First-principles data

compound  symmetry  theory  remark  result
NiN₂Se₂  C2/m  r2SCAN with spin–orbit coupling  The undoped crystal's own electrons and holes change the coefficient by 10 μV/K or more up to 10²⁰ per cm³ at 300 K, up to 10²⁰ at 600 K and up to 10²⁰ at 900 K, and the second set's often at heavier doping and lower temperature too. Those values, of which some even have their sign reversed, hang on the gap, and on giving electrons and holes the same relaxation time. r2SCAN usually makes a gap too narrow. HSE06 gives these bands a gap of 0.30 eV  undoped σ/τ along the least conducting axis at 300 K 0.10 ×10¹⁸ per Ω m s; undoped σ/τ along the least conducting axis at 600 K 0.18 ×10¹⁸ per Ω m s; undoped σ/τ along the least conducting axis at 900 K 0.24 ×10¹⁸ per Ω m s
ZnAg₂SiTe₄  I4̄2m  HSE06 with spin–orbit coupling  -  intrinsic a-axis conductivity normalised by the relaxation time τ at 600 K 0.0016 ×10¹⁸ per Ω m s; intrinsic a-axis conductivity normalised by the relaxation time τ at 900 K 0.040 ×10¹⁸ per Ω m s; c-axis electrical conductivity per relaxation time σ/τ of the undoped material at 600 K 0.0012 ×10¹⁸ per Ω m s; c-axis electrical conductivity per relaxation time σ/τ of the undoped material at 900 K 0.030 ×10¹⁸ per Ω m s
AsTeSe₂  P1  r2SCAN with spin–orbit coupling  The undoped crystal's own electrons and holes change the coefficient by 10 μV/K or more up to 10¹⁸ per cm³ at 900 K, and the second set's often at heavier doping and lower temperature too. Those values hang on the gap, and on giving electrons and holes the same relaxation time. r2SCAN usually makes a gap too narrow. HSE06 gives these bands a gap of 1.35 eV  ratio of electrical conductivity to relaxation time along the highest-conductivity axis at 600 K without doping 0.00081 ×10¹⁸ per Ω m s; ratio of electrical conductivity to relaxation time along the highest-conductivity axis at 900 K without doping 0.034 ×10¹⁸ per Ω m s; undoped conductivity-to-relaxation-time ratio in the second most conductive principal direction at 600 K 0.00055 ×10¹⁸ per Ω m s; undoped conductivity-to-relaxation-time ratio in the second most conductive principal direction at 900 K 0.021 ×10¹⁸ per Ω m s; undoped σ/τ along the least conducting axis at 600 K 0.00025 ×10¹⁸ per Ω m s; undoped σ/τ along the least conducting axis at 900 K 0.011 ×10¹⁸ per Ω m s
CaSrBa₂Te₄  P2/m  HSE06 with spin–orbit coupling  -  ratio of electrical conductivity to relaxation time along the highest-conductivity axis at 900 K without doping 3.9e-05 ×10¹⁸ per Ω m s; undoped conductivity-to-relaxation-time ratio in the second most conductive principal direction at 900 K 3.7e-05 ×10¹⁸ per Ω m s; undoped σ/τ along the least conducting axis at 900 K 3.7e-05 ×10¹⁸ per Ω m s
TaIrSr₂O₆  C2/m  r2SCAN with spin–orbit coupling  -  ratio of electrical conductivity to relaxation time along the highest-conductivity axis at 900 K without doping 0.00079 ×10¹⁸ per Ω m s; undoped conductivity-to-relaxation-time ratio in the second most conductive principal direction at 900 K 0.00041 ×10¹⁸ per Ω m s; undoped σ/τ along the least conducting axis at 900 K 0.00040 ×10¹⁸ per Ω m s
Bi₂Ni₄Ti₃Sb₂  I4̄2m  HSE06 with spin–orbit coupling  -  σ/τ (undoped, 300 K) 1.6e-05 ×10¹⁸ per Ω m s; σ/τ (undoped, 600 K) 0.020 ×10¹⁸ per Ω m s; σ/τ (undoped, 900 K) 0.27 ×10¹⁸ per Ω m s
Ta₂La₃N₅Se₂  I4/mmm  r2SCAN with spin–orbit coupling  The undoped crystal's own electrons and holes change the coefficient by 10 μV/K or more up to 10¹⁹ per cm³ at 600 K and up to 10²⁰ at 900 K, and the second set's often at heavier doping and lower temperature too. Those values, of which some even have their sign reversed, hang on the gap, and on giving electrons and holes the same relaxation time. r2SCAN usually makes a gap too narrow. HSE06 gives these bands a gap of 0.72 eV  σ/τ (undoped, 300 K) 0.0037 ×10¹⁸ per Ω m s; σ/τ (undoped, 600 K) 0.21 ×10¹⁸ per Ω m s; σ/τ (undoped, 900 K) 0.99 ×10¹⁸ per Ω m s
CuErBaS₃  Cmcm  r2SCAN with spin–orbit coupling  -  intrinsic a-axis conductivity normalised by the relaxation time τ at 900 K 0.0019 ×10¹⁸ per Ω m s; ratio of b-axis electrical conductivity to relaxation time at 900 K without doping 0.00075 ×10¹⁸ per Ω m s; c-axis electrical conductivity per relaxation time σ/τ of the undoped material at 900 K 0.00076 ×10¹⁸ per Ω m s
CaSn2S3  I4/mmm  HSE06 with spin–orbit coupling  -  σ/τ (undoped, 300 K) 0.00056 ×10¹⁸ per Ω m s; σ/τ (undoped, 600 K) 0.13 ×10¹⁸ per Ω m s; σ/τ (undoped, 900 K) 0.93 ×10¹⁸ per Ω m s
Cu2CdIn2Se5  Cm  r2SCAN with spin–orbit coupling  The undoped crystal's own electrons and holes change the coefficient by 10 μV/K or more up to 10¹⁹ per cm³ at 300 K, up to 10²⁰ at 600 K and up to 10²⁰ at 900 K, and the second set's often at heavier doping and lower temperature too. Those values, of which some even have their sign reversed, hang on the gap, and on giving electrons and holes the same relaxation time. r2SCAN can close a real gap. HSE06 gives these bands a gap of 0.58 eV  ratio of electrical conductivity to relaxation time along the highest-conductivity axis at 300 K without doping 1.2 ×10¹⁸ per Ω m s; ratio of electrical conductivity to relaxation time along the highest-conductivity axis at 600 K without doping 2.4 ×10¹⁸ per Ω m s; ratio of electrical conductivity to relaxation time along the highest-conductivity axis at 900 K without doping 3.9 ×10¹⁸ per Ω m s; undoped conductivity-to-relaxation-time ratio in the second most conductive principal direction at 300 K 0.87 ×10¹⁸ per Ω m s; undoped conductivity-to-relaxation-time ratio in the second most conductive principal direction at 600 K 2.1 ×10¹⁸ per Ω m s; undoped conductivity-to-relaxation-time ratio in the second most conductive principal direction at 900 K 3.6 ×10¹⁸ per Ω m s
MgAs₂  I4₁22  r2SCAN with spin–orbit coupling  -  intrinsic a-axis conductivity normalised by the relaxation time τ at 600 K 2.3e-05 ×10¹⁸ per Ω m s; intrinsic a-axis conductivity normalised by the relaxation time τ at 900 K 0.0021 ×10¹⁸ per Ω m s; c-axis electrical conductivity per relaxation time σ/τ of the undoped material at 600 K 4.5e-05 ×10¹⁸ per Ω m s; c-axis electrical conductivity per relaxation time σ/τ of the undoped material at 900 K 0.0036 ×10¹⁸ per Ω m s
CdHg₂S₃  Cmc2₁  HSE06 with spin–orbit coupling  -  intrinsic a-axis conductivity normalised by the relaxation time τ at 600 K 0.00023 ×10¹⁸ per Ω m s; intrinsic a-axis conductivity normalised by the relaxation time τ at 900 K 0.012 ×10¹⁸ per Ω m s; ratio of b-axis electrical conductivity to relaxation time at 600 K without doping 0.00024 ×10¹⁸ per Ω m s; ratio of b-axis electrical conductivity to relaxation time at 900 K without doping 0.012 ×10¹⁸ per Ω m s; c-axis electrical conductivity per relaxation time σ/τ of the undoped material at 600 K 0.00024 ×10¹⁸ per Ω m s; c-axis electrical conductivity per relaxation time σ/τ of the undoped material at 900 K 0.012 ×10¹⁸ per Ω m s
SrCaZnSb2  Cmc21  HSE06 with spin–orbit coupling  -  σ/τ (undoped, 300 K) 0.00035 ×10¹⁸ per Ω m s; σ/τ (undoped, 600 K) 0.053 ×10¹⁸ per Ω m s; σ/τ (undoped, 900 K) 0.37 ×10¹⁸ per Ω m s
ZnTe  P6₄22  HSE06 with spin–orbit coupling  -  intrinsic a-axis conductivity normalised by the relaxation time τ at 900 K 0.0013 ×10¹⁸ per Ω m s; c-axis electrical conductivity per relaxation time σ/τ of the undoped material at 900 K 0.0045 ×10¹⁸ per Ω m s
PdS₂  C2/m  r2SCAN with spin–orbit coupling  The undoped crystal's own electrons and holes change the coefficient by 10 μV/K or more up to 10¹⁹ per cm³ at 300 K, up to 10²⁰ at 600 K and up to 10²⁰ at 900 K, and the second set's often at heavier doping and lower temperature too. Those values, of which some even have their sign reversed, hang on the gap, and on giving electrons and holes the same relaxation time. r2SCAN usually makes a gap too narrow. HSE06 gives these bands a gap of 0.84 eV  undoped σ/τ along the least conducting axis at 300 K 0.11 ×10¹⁸ per Ω m s; undoped σ/τ along the least conducting axis at 600 K 1.5 ×10¹⁸ per Ω m s; undoped σ/τ along the least conducting axis at 900 K 4.3 ×10¹⁸ per Ω m s
Rh₃HfB  Pm3̄m  r2SCAN with spin–orbit coupling  The undoped crystal's own electrons and holes change the coefficient by 10 μV/K or more up to 10²⁰ per cm³ at 300 K, up to 10²¹ at 600 K and up to 10²¹ at 900 K, and the second set's often at heavier doping and lower temperature too. Those values, of which some even have their sign reversed, hang on the gap, and on giving electrons and holes the same relaxation time. r2SCAN usually makes a gap too narrow. HSE06 gives these bands a gap of 0.11 eV  σ/τ (undoped, 300 K) 2.1 ×10¹⁸ per Ω m s; σ/τ (undoped, 600 K) 7.3 ×10¹⁸ per Ω m s; σ/τ (undoped, 900 K) 14 ×10¹⁸ per Ω m s
NbAs2  C2/m  r2SCAN with spin–orbit coupling  The undoped crystal's own electrons and holes change the coefficient by 10 μV/K or more up to 10²⁰ per cm³ at 300 K, up to 10²¹ at 600 K and up to 10²¹ at 900 K, and the second set's often at heavier doping and lower temperature too. Those values, of which some even have their sign reversed, hang on the overlap, and on giving electrons and holes the same relaxation time. r2SCAN can close a real gap. HSE06 gives these bands no gap  undoped σ/τ along the least conducting axis at 300 K 14 ×10¹⁸ per Ω m s; undoped σ/τ along the least conducting axis at 600 K 19 ×10¹⁸ per Ω m s; undoped σ/τ along the least conducting axis at 900 K 26 ×10¹⁸ per Ω m s
chalcopyrite CdSiSb₂  -  r2SCAN with spin–orbit coupling  The undoped crystal's own electrons and holes change the coefficient by 10 μV/K or more up to 10¹⁹ per cm³ at 900 K, and the second set's often at heavier doping and lower temperature too. Those values hang on the gap, and on giving electrons and holes the same relaxation time. r2SCAN usually makes a gap too narrow. HSE06 gives these bands a gap of 0.84 eV  σ/τ (undoped, 300 K) 2.7e-05 ×10¹⁸ per Ω m s; σ/τ (undoped, 600 K) 0.012 ×10¹⁸ per Ω m s; σ/τ (undoped, 900 K) 0.16 ×10¹⁸ per Ω m s
InTlS₂  R3̄m  HSE06 with spin–orbit coupling  -  intrinsic a-axis conductivity normalised by the relaxation time τ at 600 K 4.9e-05 ×10¹⁸ per Ω m s; intrinsic a-axis conductivity normalised by the relaxation time τ at 900 K 0.0045 ×10¹⁸ per Ω m s; c-axis electrical conductivity per relaxation time σ/τ of the undoped material at 600 K 0.00017 ×10¹⁸ per Ω m s; c-axis electrical conductivity per relaxation time σ/τ of the undoped material at 900 K 0.014 ×10¹⁸ per Ω m s
SnAg₂BaSe₃S  P1  r2SCAN with spin–orbit coupling  The undoped crystal's own electrons and holes change the coefficient by 10 μV/K or more up to 10¹⁸ per cm³ at 600 K and up to 10¹⁹ at 900 K, and the second set's often at heavier doping and lower temperature too. Those values hang on the gap, and on giving electrons and holes the same relaxation time. r2SCAN usually makes a gap too narrow. HSE06 gives these bands a gap of 0.98 eV  ratio of electrical conductivity to relaxation time along the highest-conductivity axis at 300 K without doping 5.7e-05 ×10¹⁸ per Ω m s; ratio of electrical conductivity to relaxation time along the highest-conductivity axis at 600 K without doping 0.023 ×10¹⁸ per Ω m s; ratio of electrical conductivity to relaxation time along the highest-conductivity axis at 900 K without doping 0.21 ×10¹⁸ per Ω m s; undoped conductivity-to-relaxation-time ratio in the second most conductive principal direction at 300 K 4.8e-05 ×10¹⁸ per Ω m s; undoped conductivity-to-relaxation-time ratio in the second most conductive principal direction at 600 K 0.019 ×10¹⁸ per Ω m s; undoped conductivity-to-relaxation-time ratio in the second most conductive principal direction at 900 K 0.18 ×10¹⁸ per Ω m s
RhSb₂  P2₁/c  HSE06 with spin–orbit coupling  -  σ/τ (undoped, 300 K) 0.12 ×10¹⁸ per Ω m s; σ/τ (undoped, 600 K) 1.6 ×10¹⁸ per Ω m s; σ/τ (undoped, 900 K) 5.6 ×10¹⁸ per Ω m s
orthorhombic Ni₂BaP₄  -  HSE06 with spin–orbit coupling  -  σ/τ (undoped, 300 K) 250 ×10¹⁸ per Ω m s; σ/τ (undoped, 600 K) 250 ×10¹⁸ per Ω m s; σ/τ (undoped, 900 K) 250 ×10¹⁸ per Ω m s
hexagonal ZrO  P6̄2m  r2SCAN with spin–orbit coupling  The undoped crystal's own electrons and holes change the coefficient by 10 μV/K or more up to 10²⁰ per cm³ at 300 K, up to 10²¹ at 600 K and up to 10²¹ at 900 K, and the second set's often at heavier doping and lower temperature too. Those values hang on the overlap, and on giving electrons and holes the same relaxation time. r2SCAN can close a real gap. HSE06 gives these bands no gap  σ/τ (undoped, 300 K) 13 ×10¹⁸ per Ω m s; σ/τ (undoped, 600 K) 15 ×10¹⁸ per Ω m s; σ/τ (undoped, 900 K) 17 ×10¹⁸ per Ω m s
SnCdAsP  I2₁2₁2₁  r2SCAN with spin–orbit coupling  The undoped crystal's own electrons and holes change the coefficient by 10 μV/K or more up to 10¹⁸ per cm³ at 600 K and up to 10¹⁹ at 900 K, and the second set's often at heavier doping and lower temperature too. Those values, of which some even have their sign reversed, hang on the gap, and on giving electrons and holes the same relaxation time. r2SCAN usually makes a gap too narrow. HSE06 gives these bands a gap of 0.75 eV  σ/τ (undoped, 300 K) 0.00052 ×10¹⁸ per Ω m s; σ/τ (undoped, 600 K) 0.067 ×10¹⁸ per Ω m s; σ/τ (undoped, 900 K) 0.41 ×10¹⁸ per Ω m s